Simulation summary

Ti₂FeCo₃ [R3̄m, no. 166]
functional: r2SCAN meta-GGA
Ti local moment: -0.85 μ_B
Fe local moment: 2.58 μ_B
Co local moment: 1.56 μ_B